ZnNiMnO(PO4)2 in Pnma by r2SCAN+U => total magnetic moment 1.00 μB/formula unit
lead iron tantalate (Pb₂FeTaO₆) in #123 by r2SCAN+U => total magnetic moment 0.00 μB/formula unit
Lu₆Hf₃N₁₀ in #36 by r2SCAN => total magnetic moment 0.00 μB/formula unit
FePd₃ in #139 by r2SCAN => total magnetic moment 4.17 μB/formula unit
Bi₂Si₃O₉ in #176 by r2SCAN => total magnetic moment 0.00 μB/formula unit
MgB2O4 in C2 by r2SCAN0 => total magnetic moment 0.00 μB/formula unit
LiNpO₄ in #14 by r2SCAN+rVV10 => total magnetic moment 0.00 μB/formula unit
Pt₂TeSe₄ in #2 by r2SCAN+rVV10 => total magnetic moment 0.00 μB/formula unit
La₈GeP₅ in #82 by r2SCAN+rVV10 => total magnetic moment 0.57 μB/formula unit
Li₃ClF₆ in #8 by HSE06 => total magnetic moment 0.00 μB/formula unit
AgSn₃P₄ in #221 by PBEsol => total magnetic moment 0.00 μB/formula unit
cesium tetraperoxotantalate (Cs₃Ta(O₂)₄) in #121 by r2SCAN => total magnetic moment 0.00 μB/formula unit